Computed values

NaIO2F2 (Cmcm) (at a temperature of 300 K) was studied in r2SCAN, where its lattice component of thermal conductivity (κl) equals 1.6 W/(m K), its phonon thermal conductivity of the isotopically pure crystal equals 1.6 W/(m K), its κph with boundary scattering for 100 nm grains equals 1.4 W/(m K), its lattice contribution to the thermal diffusivity equals 0.71 mm²/s, its volumetric heat capacity at constant volume equals 2.21 MJ/(m³ K) and its heat-capacity-weighted mean anharmonic linewidth relative to frequency (%) equals 7.6.
Within r2SCAN, CaGe2O5 (Pbam) (at a temperature of 600 K) is found to have a lattice component of thermal conductivity (κl) of 5.2 W/(m K), a phonon thermal conductivity of the isotopically pure crystal of 5.2 W/(m K), a κph with boundary scattering for 100 nm grains of 4.0 W/(m K), a lattice contribution to the thermal diffusivity of 1.5 mm²/s, a volumetric heat capacity at constant volume of 3.48 MJ/(m³ K) and a heat-capacity-weighted mean anharmonic linewidth relative to frequency (%) of 2.9.
TmCuB5O10 (Ibam) (at a temperature of 600 K) was studied in r2SCAN, where its lattice component of thermal conductivity (κl) equals 3.4 W/(m K), its phonon thermal conductivity of the isotopically pure crystal equals 3.5 W/(m K), its κph with boundary scattering for 100 nm grains equals 3.1 W/(m K), its lattice contribution to the thermal diffusivity equals 0.98 mm²/s, its volumetric heat capacity at constant volume equals 3.46 MJ/(m³ K) and its heat-capacity-weighted mean anharmonic linewidth relative to frequency (%) equals 3.8.
Within r²SCAN+rVV10, alpha-HfNBr (at a temperature of 600 K) is found to have a lattice component of thermal conductivity (κl) of 4.3 W/(m K), a phonon thermal conductivity of the isotopically pure crystal of 4.3 W/(m K), a κph with boundary scattering for 100 nm grains of 3.4 W/(m K), a lattice contribution to the thermal diffusivity of 2.3 mm²/s, a volumetric heat capacity at constant volume of 1.86 MJ/(m³ K) and a heat-capacity-weighted mean anharmonic linewidth relative to frequency (%) of 3.8.
weberite-type Nd3NbO7 (Pnma) (at a temperature of 600 K) was studied in r2SCAN, where its κL along a equals 1.9 W/(m K), its lattice thermal conductivity along the b axis equals 1.7 W/(m K) and its LTC along the c-axis equals 1.4 W/(m K).
AsP3 (Cm) (at a temperature of 600 K) was studied in r²SCAN+rVV10, where its κL along a equals 4.0 W/(m K), its lattice thermal conductivity along the b axis equals 19 W/(m K) and its LTC along the c-axis equals 12 W/(m K).
Within r2SCAN, Ta2Ir2InSb (I-42d) (at a temperature of 600 K) is found to have a lattice component of thermal conductivity (κl) of 7.8 W/(m K), a phonon thermal conductivity of the isotopically pure crystal of 7.8 W/(m K), a κph with boundary scattering for 100 nm grains of 5.2 W/(m K), a lattice contribution to the thermal diffusivity of 3.8 mm²/s, a volumetric heat capacity at constant volume of 2.07 MJ/(m³ K) and a heat-capacity-weighted mean anharmonic linewidth relative to frequency (%) of 0.79.
Zn2MnSe3 (Cc) (at a temperature of 300 K) was studied in r2SCAN, where its κL along a equals 12 W/(m K), its lattice thermal conductivity along the b axis equals 11 W/(m K) and its LTC along the c-axis equals 12 W/(m K).
Within r2SCAN, Ca3MoO6 (R-3) (at 600 K) is found to have a lattice component of thermal conductivity (κl) of 3.4 W/(m K), a phonon thermal conductivity of the isotopically pure crystal of 3.4 W/(m K), a κph with boundary scattering for 100 nm grains of 2.7 W/(m K), a lattice contribution to the thermal diffusivity of 1.2 mm²/s, a volumetric heat capacity at constant volume of 2.80 MJ/(m³ K) and a heat-capacity-weighted mean anharmonic linewidth relative to frequency (%) of 4.5.
Within r²SCAN+U, Mg2FeTaO6 (R3) (at a temperature of 600 K) is found to have a κL along a of 3.8 W/(m K), a lattice thermal conductivity along the b axis of 3.8 W/(m K) and a LTC along the c-axis of 3.8 W/(m K).
Within r2SCAN, ScAl3N4 (Cm) (at a temperature of 600 K) is found to have a κL along a of 32 W/(m K), a lattice thermal conductivity along the b axis of 45 W/(m K) and a LTC along the c-axis of 31 W/(m K).
Within r²SCAN+U, Ba4FeRuO8 (Cmmm) (at a temperature of 300 K) is found to have a κL along a of 5.5 W/(m K), a lattice thermal conductivity along the b axis of 4.1 W/(m K) and a LTC along the c-axis of 5.4 W/(m K).
Mg2Ni3O8 (C2/m) (at 600 K) was studied in r²SCAN+U, where its κL along a equals 7.8 W/(m K), its lattice thermal conductivity along the b axis equals 13 W/(m K) and its LTC along the c-axis equals 13 W/(m K).
Within r²SCAN+U, Mn2FeGaO6 (P1) (at a temperature of 600 K) is found to have a lattice component of thermal conductivity (κl) of 3.9 W/(m K), a phonon thermal conductivity of the isotopically pure crystal of 3.9 W/(m K), a κph with boundary scattering for 100 nm grains of 3.3 W/(m K), a lattice contribution to the thermal diffusivity of 1.0 mm²/s, a volumetric heat capacity at constant volume of 3.80 MJ/(m³ K) and a heat-capacity-weighted mean anharmonic linewidth relative to frequency (%) of 4.7.
La2ZrO5 (Pnma) (at a temperature of 300 K) was studied in r2SCAN, where its lattice component of thermal conductivity (κl) equals 1.9 W/(m K), its phonon thermal conductivity of the isotopically pure crystal equals 1.9 W/(m K), its κph with boundary scattering for 100 nm grains equals 1.5 W/(m K), its lattice contribution to the thermal diffusivity equals 0.85 mm²/s, its volumetric heat capacity at constant volume equals 2.19 MJ/(m³ K) and its heat-capacity-weighted mean anharmonic linewidth relative to frequency (%) equals 6.9.
LaHfTaO6 (P-31c) (at 300 K) was studied in r2SCAN, where its κL along a equals 5.1 W/(m K), its lattice thermal conductivity along the b axis equals 5.1 W/(m K) and its LTC along the c-axis equals 3.8 W/(m K).
lithiotantite (LiTa3O8) (at a temperature of 300 K) was studied in r2SCAN, where its κL along a equals 3.0 W/(m K), its lattice thermal conductivity along the b axis equals 4.0 W/(m K) and its LTC along the c-axis equals 3.0 W/(m K).
KNaS (Pnma) (at 300 K) was studied in r2SCAN, where its κL along a equals 1.9 W/(m K), its lattice thermal conductivity along the b axis equals 2.4 W/(m K) and its LTC along the c-axis equals 1.9 W/(m K).
Ag2CuFeO4 (P2/m) (at a temperature of 600 K) was studied in r²SCAN+U, where its lattice component of thermal conductivity (κl) equals 9.3 W/(m K), its phonon thermal conductivity of the isotopically pure crystal equals 9.3 W/(m K), its κph with boundary scattering for 100 nm grains equals 6.5 W/(m K), its lattice contribution to the thermal diffusivity equals 2.9 mm²/s, its volumetric heat capacity at constant volume equals 3.24 MJ/(m³ K) and its heat-capacity-weighted mean anharmonic linewidth relative to frequency (%) equals 3.1.
ZnFeAlO4 (Imma) (at a temperature of 600 K) was studied in r²SCAN+U, where its κL along a equals 9.7 W/(m K), its lattice thermal conductivity along the b axis equals 9.8 W/(m K) and its LTC along the c-axis equals 9.4 W/(m K).
Within r2SCAN, InPS4 (I-4) (at a temperature of 600 K) is found to have a κL along a of 1.6 W/(m K), a lattice thermal conductivity along the b axis of 1.6 W/(m K) and a LTC along the c-axis of 2.0 W/(m K).
HfVBr6 (P-31m) (at 300 K) was studied in r²SCAN+U+rVV10, where its lattice component of thermal conductivity (κl) equals 2.8 W/(m K), its phonon thermal conductivity of the isotopically pure crystal equals 2.8 W/(m K), its κph with boundary scattering for 100 nm grains equals 1.9 W/(m K), its lattice contribution to the thermal diffusivity equals 2.1 mm²/s, its volumetric heat capacity at constant volume equals 1.33 MJ/(m³ K) and its heat-capacity-weighted mean anharmonic linewidth relative to frequency (%) equals 2.2.
BaMnAsO6 (P312) (at 300 K) was studied in r²SCAN+U (remark: metallic, and in good metals electrons carry most of the heat; the lattice part leaves out scattering by electrons, so may be too high), where its κL along a equals 5.0 W/(m K), its lattice thermal conductivity along the b axis equals 5.0 W/(m K) and its LTC along the c-axis equals 3.2 W/(m K).
MgCdO2 (R-3m) (at a temperature of 600 K) was studied in r2SCAN, where its lattice component of thermal conductivity (κl) equals 4.1 W/(m K), its phonon thermal conductivity of the isotopically pure crystal equals 4.2 W/(m K), its κph with boundary scattering for 100 nm grains equals 3.5 W/(m K), its lattice contribution to the thermal diffusivity equals 1.2 mm²/s, its volumetric heat capacity at constant volume equals 3.53 MJ/(m³ K) and its heat-capacity-weighted mean anharmonic linewidth relative to frequency (%) equals 6.2.